VCoSi (Pnma) by DFT (r2SCAN) => B<sub>0</sub> 194 GPa
monoclinic K<sub>4</sub>Ge(P<sub>2</sub>S<sub>6</sub>)<sub>2</sub> (C2/c) by r2SCAN+rVV10 => B<sub>0</sub> 16 GPa
monoclinic FrRbCuAgTe<sub>2</sub> (C2/m) by PET-MAD-S 1.6 (machine-learned potential) => B<sub>0</sub> 26 GPa
orthorhombic CaTi<sub>2</sub>SnO<sub>6</sub> (Pmc2<sub>1</sub>) by DFT (r2SCAN) => B<sub>0</sub> 122 GPa